Within PBE, Li2AgSb (F-43m) is found to have a unit cell volume of 294.5 Å³, a number of atoms in the cell of 16 and a volume per atom of 18.41 Å³.
Within PBE, PbSi3 (C2/m) is found to have a volume of the conventional unit cell (Z = 4) of 394.2 Å³.
galena (lead sulphide) (Fm-3m) was studied in PBE, where its volume of the unit cell equals 220.2 Å³, its number of atoms in the cell equals 8 and its volume per atom equals 27.52 Å³.
Within r²SCAN, Ti2B2H3 (R-3m) is found to have a unit cell volume (hexagonal axes) of 141.8 Å³, a number of formula units Z of 3 and a volume per atom of 6.750 Å³.